Calculated properties

r2SCAN+U run on rhombohedral MoV₂TiO₆ (#146) finished: maximum phonon frequency = 689 cm-1, highest longitudinal-optic mode frequency at the Brillouin zone centre = 671 cm-1, mean vibrational frequency = 366 cm-1, first-moment Debye temperature = 702 K, largest gap in the vibrational density of states (VDOS) = 16 cm-1, ZPE = 68.1 meV atom⁻¹
r2SCAN+U+rVV10 run on Fe(N2H5)2(SO4)2 (P-1) finished: maximum phonon frequency = 3469 cm-1, highest longitudinal-optic mode frequency at the Brillouin zone centre = 3469 cm-1, mean vibrational frequency = 1054 cm-1, first-moment Debye temperature = 2021 K, largest gap in the vibrational density of states (VDOS) = 1378 cm-1, ZPE = 195.9 meV atom⁻¹
r2SCAN meta-GGA run on RbSr4(BO3)3 (Ama2) finished: maximum phonon frequency = 1339 cm-1, highest longitudinal-optic mode frequency at the Brillouin zone centre = 1339 cm-1, mean vibrational frequency = 433 cm-1, first-moment Debye temperature = 831 K, largest gap in the vibrational density of states (VDOS) = 225 cm-1, ZPE = 80.6 meV atom⁻¹
r2SCAN+rVV10 run on tetragonal BiYOS₂ (#129) finished: maximum phonon frequency = 594 cm-1, highest longitudinal-optic mode frequency at the Brillouin zone centre = 575 cm-1, mean vibrational frequency = 214 cm-1, first-moment Debye temperature = 411 K, largest gap in the vibrational density of states (VDOS) = 26 cm-1, ZPE = 39.8 meV atom⁻¹
r2SCAN meta-GGA run on trigonal PtZnSbO₆ (#163) (remark: may be too low, without LO-TO splitting) finished: maximum phonon frequency = 669 cm-1
r2SCAN+rVV10 run on rhombohedral AlCuP₂S₆ (#146) finished: maximum phonon frequency = 602 cm-1, highest longitudinal-optic mode frequency at the Brillouin zone centre = 591 cm-1, mean vibrational frequency = 278 cm-1, first-moment Debye temperature = 534 K, largest gap in the vibrational density of states (VDOS) = 74 cm-1, ZPE = 51.8 meV atom⁻¹
r2SCAN+U run on CrAsO4 (Imma) finished: maximum phonon frequency = 989 cm-1, highest longitudinal-optic mode frequency at the Brillouin zone centre = 980 cm-1, mean vibrational frequency = 435 cm-1, first-moment Debye temperature = 835 K, largest gap in the vibrational density of states (VDOS) = 14 cm-1, ZPE = 80.9 meV atom⁻¹
r2SCAN meta-GGA run on cubic CdK₆F₈ (#225) finished: maximum phonon frequency = 360 cm-1, mean vibrational frequency = 178 cm-1, first-moment Debye temperature = 341 K, largest gap in the vibrational density of states (VDOS) = 10 cm-1, ZPE = 33.0 meV atom⁻¹, constant-volume specific heat capacity at 298 K = 0.699 J/(g K)
r2SCAN meta-GGA run on Mn3Pd5 (Cmmm) finished: maximum phonon frequency = 234 cm-1, mean vibrational frequency = 151 cm-1, first-moment Debye temperature = 290 K, largest gap in the vibrational density of states (VDOS) = 0 cm-1, ZPE = 28.1 meV atom⁻¹, constant-volume specific heat capacity at 298 K = 0.273 J/(g K)
r2SCAN meta-GGA run on alpha-Zr₂O₉P₂ finished: maximum phonon frequency = 1255 cm-1, highest longitudinal-optic mode frequency at the Brillouin zone centre = 1255 cm-1, mean vibrational frequency = 484 cm-1, first-moment Debye temperature = 928 K, largest gap in the vibrational density of states (VDOS) = 243 cm-1, ZPE = 90.0 meV atom⁻¹
r2SCAN+rVV10 run on orthorhombic SiTe₃ (#62) (remark: has imaginary modes; may be too low, without LO-TO splitting) finished: maximum phonon frequency = 386 cm-1
r2SCAN+U run on LuVO3 (Pnma) finished: maximum phonon frequency = 668 cm-1, highest longitudinal-optic mode frequency at the Brillouin zone centre = 667 cm-1, mean vibrational frequency = 355 cm-1, first-moment Debye temperature = 682 K, largest gap in the vibrational density of states (VDOS) = 45 cm-1, ZPE = 66.1 meV atom⁻¹
r2SCAN meta-GGA run on triclinic ZnAg₂BaF₈ (#2) finished: maximum phonon frequency = 501 cm-1, highest longitudinal-optic mode frequency at the Brillouin zone centre = 496 cm-1, mean vibrational frequency = 218 cm-1, first-moment Debye temperature = 418 K, largest gap in the vibrational density of states (VDOS) = 0 cm-1, ZPE = 40.5 meV atom⁻¹
r2SCAN meta-GGA run on monoclinic Ru₃Ba₂O₁₀ (#12) (remark: may be too low, without LO-TO splitting) finished: maximum phonon frequency = 828 cm-1
r2SCAN meta-GGA run on L21 AlNbFe₂ finished: maximum phonon frequency = 403 cm-1, highest longitudinal-optic mode frequency at the Brillouin zone centre = 383 cm-1, mean vibrational frequency = 263 cm-1, first-moment Debye temperature = 505 K, largest gap in the vibrational density of states (VDOS) = 31 cm-1, ZPE = 48.9 meV atom⁻¹
r2SCAN+U run on orthorhombic MnMg₂O₄ (#65) finished: maximum phonon frequency = 713 cm-1, highest longitudinal-optic mode frequency at the Brillouin zone centre = 713 cm-1, mean vibrational frequency = 422 cm-1, first-moment Debye temperature = 809 K, largest gap in the vibrational density of states (VDOS) = 0 cm-1, ZPE = 78.4 meV atom⁻¹
r2SCAN+rVV10 run on orthorhombic GeSb₂Te₄ (#55) (remark: may be too low, without LO-TO splitting) finished: maximum phonon frequency = 185 cm-1
r2SCAN meta-GGA run on monoclinic GaPdTeO₆ (#15) finished: maximum phonon frequency = 705 cm-1, highest longitudinal-optic mode frequency at the Brillouin zone centre = 705 cm-1, mean vibrational frequency = 392 cm-1, first-moment Debye temperature = 752 K, largest gap in the vibrational density of states (VDOS) = 0 cm-1, ZPE = 72.9 meV atom⁻¹
r2SCAN meta-GGA run on α-Zr (P63/mmc) finished: maximum phonon frequency = 206 cm-1, mean vibrational frequency = 131 cm-1, first-moment Debye temperature = 252 K, largest gap in the vibrational density of states (VDOS) = 0 cm-1, ZPE = 24.4 meV atom⁻¹, constant-volume specific heat capacity at 298 K = 0.264 J/(g K); vs measured: Debye temperature 290 K (hexagonal)
r2SCAN+rVV10 run on MgCdTe2 (Pmc21) finished: maximum phonon frequency = 280 cm-1, highest longitudinal-optic mode frequency at the Brillouin zone centre = 280 cm-1, mean vibrational frequency = 130 cm-1, first-moment Debye temperature = 250 K, largest gap in the vibrational density of states (VDOS) = 79 cm-1, ZPE = 24.2 meV atom⁻¹
r2SCAN meta-GGA run on orthorhombic Bi₂Ir₂NbSc (#31) finished: maximum phonon frequency = 256 cm-1, mean vibrational frequency = 148 cm-1, first-moment Debye temperature = 284 K, largest gap in the vibrational density of states (VDOS) = 8 cm-1, ZPE = 27.5 meV atom⁻¹, constant-volume specific heat capacity at 298 K = 0.152 J/(g K)
r2SCAN meta-GGA run on tetragonal Ni₄Y₃B₄C₃ (#139) finished: maximum phonon frequency = 1276 cm-1, mean vibrational frequency = 375 cm-1, first-moment Debye temperature = 719 K, largest gap in the vibrational density of states (VDOS) = 302 cm-1, ZPE = 69.7 meV atom⁻¹, constant-volume specific heat capacity at 298 K = 0.457 J/(g K)
r2SCAN+U run on BaMnB2O5 (P21/c) finished: maximum phonon frequency = 1460 cm-1, highest longitudinal-optic mode frequency at the Brillouin zone centre = 1460 cm-1, mean vibrational frequency = 501 cm-1, first-moment Debye temperature = 961 K, largest gap in the vibrational density of states (VDOS) = 155 cm-1, ZPE = 93.2 meV atom⁻¹
r2SCAN meta-GGA run on trigonal RhMnBaO₆ (#149) (remark: may be too low, without LO-TO splitting) finished: maximum phonon frequency = 674 cm-1
r2SCAN+rVV10 run on monoclinic HgPb₂O₂Cl₂ (#12) finished: maximum phonon frequency = 605 cm-1, highest longitudinal-optic mode frequency at the Brillouin zone centre = 603 cm-1, mean vibrational frequency = 177 cm-1, first-moment Debye temperature = 339 K, largest gap in the vibrational density of states (VDOS) = 87 cm-1, ZPE = 32.9 meV atom⁻¹
r2SCAN+U run on ErCu3Fe4O12 (Im-3) finished: maximum phonon frequency = 646 cm-1, highest longitudinal-optic mode frequency at the Brillouin zone centre = 614 cm-1, mean vibrational frequency = 361 cm-1, first-moment Debye temperature = 693 K, largest gap in the vibrational density of states (VDOS) = 21 cm-1, ZPE = 67.2 meV atom⁻¹
r2SCAN meta-GGA run on trigonal AlInMgF₆ (#149) finished: maximum phonon frequency = 684 cm-1, highest longitudinal-optic mode frequency at the Brillouin zone centre = 683 cm-1, mean vibrational frequency = 304 cm-1, first-moment Debye temperature = 582 K, largest gap in the vibrational density of states (VDOS) = 30 cm-1, ZPE = 56.5 meV atom⁻¹
r2SCAN meta-GGA run on rhombohedral BaCO₃ (#160) finished: maximum phonon frequency = 1525 cm-1, highest longitudinal-optic mode frequency at the Brillouin zone centre = 1525 cm-1, mean vibrational frequency = 503 cm-1, first-moment Debye temperature = 965 K, largest gap in the vibrational density of states (VDOS) = 426 cm-1, ZPE = 93.5 meV atom⁻¹
r2SCAN meta-GGA run on monoclinic Mg₂TeO₅ (#15) finished: maximum phonon frequency = 842 cm-1, highest longitudinal-optic mode frequency at the Brillouin zone centre = 842 cm-1, mean vibrational frequency = 411 cm-1, first-moment Debye temperature = 788 K, largest gap in the vibrational density of states (VDOS) = 0 cm-1, ZPE = 76.4 meV atom⁻¹
r2SCAN meta-GGA run on Y3CuSiS7 (P63) finished: maximum phonon frequency = 573 cm-1, highest longitudinal-optic mode frequency at the Brillouin zone centre = 573 cm-1, mean vibrational frequency = 228 cm-1, first-moment Debye temperature = 438 K, largest gap in the vibrational density of states (VDOS) = 96 cm-1, ZPE = 42.4 meV atom⁻¹
r2SCAN meta-GGA run on Ca3Cr3N5 (P-1) finished: maximum phonon frequency = 702 cm-1, mean vibrational frequency = 327 cm-1, first-moment Debye temperature = 628 K, largest gap in the vibrational density of states (VDOS) = 12 cm-1, ZPE = 60.9 meV atom⁻¹, constant-volume specific heat capacity at 298 K = 0.631 J/(g K)
r2SCAN+U run on cubic Cr₃B₇O₁₃I (#219) finished: maximum phonon frequency = 1262 cm-1, mean vibrational frequency = 606 cm-1, first-moment Debye temperature = 1163 K, largest gap in the vibrational density of states (VDOS) = 6 cm-1, ZPE = 112.8 meV atom⁻¹, constant-volume specific heat capacity at 298 K = 0.577 J/(g K)